Simulation summary

When Mn2Pb intermetallic (space group P63/mmc, #194) is calculated with r2SCAN meta-GGA (remark: doubtful), the cell volume is 115.0 Å³, the number of atoms in the cell is 6 and the volume per atom is 19.16 Å³. When CGePb2 (space group P-4m2, #115) is calculated with optB88-vdW, the unit cell volume is 105.4 Å³ and the number of formula units Z is 1. When indium gold arsenide (InAuAs2) (space group P2/m, #10) is calculated with HSE03, the unit cell volume (Z = 1) is 90.50 Å³. We ran HSE06 hybrid DFT on O12STi5 (space group P-1, #2) and found that its conventional cell volume (Z = 2) is 422.3 Å³. When hafnium niobium oxide (HfNb2O6) (space group P-3m1, #164) is calculated with MACE-MPA-0 (machine-learned potential), the unit cell volume is 96.84 Å³ and the number of atoms in the cell is 9. We ran MACE-MPA-0 (machine-learned potential) on ZrPd2Co (space group P4/mmm) and found that its unit-cell volume is 61.89 Å³, its number of atoms in the cell is 4 and its volume per atom is 15.47 Å³. When Nb6C (space group P-31m) is calculated with DFT (PBEsol), the unit cell volume (7 atoms) is 114.9 Å³. We ran mBEEF on cesium bromide (CsBr) (space group P63/mmc, #194) and found that its unit cell volume (4 atoms) is 200.9 Å³ and its volume per atom is 50.21 Å³.